DFT results

| compound | symmetry | case | method | result |
|---|---|---|---|---|
| Ca3Cu4Si2 | C2/m | (010) surface, 4.0 Å film | r²SCAN | electronic DOS in a window of about ±0.2 eV centered on the Fermi energy 0.536 states/eV per atom |
| SiSb | R3m | - | LDA | electronic DOS in a window of about ±0.2 eV centered on the Fermi energy 0.068 states/eV per atom; polycrystalline shear modulus in the Voigt-Reuss-Hill approximation 23.77 GPa; Hill-averaged Young's modulus 59.01 GPa; elastic constant C11 105.2 GPa; elastic constant C12 32.59 GPa; elastic constant C13 19.55 GPa |
| tetragonal Nb₃Au₂ | #139 | ε_[001] = -1.5%, uniaxial | WC | electronic DOS in a window of about ±0.2 eV centered on the Fermi energy 0.676 states/eV per atom |
| orthorhombic AgCuNiSn (100) surface | #40 | 8.7 Å thick layer | SG4 | electronic DOS in a window of about ±0.2 eV centered on the Fermi energy 0.476 states/eV per atom |
| Ta4N3 | I4/mmm | +2.4% uniaxial strain along [001], other dimensions held | TM | electronic DOS in a window of about ±0.2 eV centered on the Fermi energy 0.300 states/eV per atom |
| cubic SrVO3 | Pm-3m | +1.5% uniaxial strain along [110], other dimensions held | PBEsol | electronic DOS in a window of about ±0.2 eV centered on the Fermi energy 0.325 states/eV per atom; degree of spin polarisation around EF 10.98 %; strain energy per atom 2.471 meV atom⁻¹; stress along the uniaxial loading direction (positive for tension) 5.130 GPa |
| rhombohedral TiNb₂Si₂C₅ | #160 | - | r²SCAN | electronic DOS in a window of about ±0.2 eV centered on the Fermi energy 0.369 states/eV per atom |
| tetragonal Y₅Ag (110) surface | #123 | 10.0 Å thick layer | SOGGA | electronic DOS in a window of about ±0.2 eV centered on the Fermi energy 1.757 states/eV per atom |
| LaYSbBi | R3m | - | HISS+SOC | electronic DOS in a window of about ±0.2 eV centered on the Fermi energy 0.105 states/eV per atom |
| NbW5Mo | Fmm2 | +2% biaxial strain in the (010) plane | PBEsol | electronic DOS in a window of about ±0.2 eV centered on the Fermi energy 0.456 states/eV per atom; strain energy per atom 19.27 meV atom⁻¹; mean in-plane stress σ∥ (positive = tensile) 9.217 GPa |
| tetragonal Hf₅Se₄ | #87 | - | PBEsol | electronic DOS in a window of about ±0.2 eV centered on the Fermi energy 0.456 states/eV per atom; polycrystalline shear modulus in the Voigt-Reuss-Hill approximation 52.40 GPa; Hill-averaged Young's modulus 133.1 GPa; elastic constant C11 140.9 GPa; elastic constant C12 61.23 GPa; elastic constant C13 75.66 GPa |
| trigonal CaLaPd₂As₂ | #164 | - | HSE06 | electronic DOS in a window of about ±0.2 eV centered on the Fermi energy 0.208 states/eV per atom; polycrystalline shear modulus in the Voigt-Reuss-Hill approximation 35.41 GPa; Hill-averaged Young's modulus 93.11 GPa; elastic constant C11 168.8 GPa; elastic constant C12 102.4 GPa; elastic constant C13 38.55 GPa |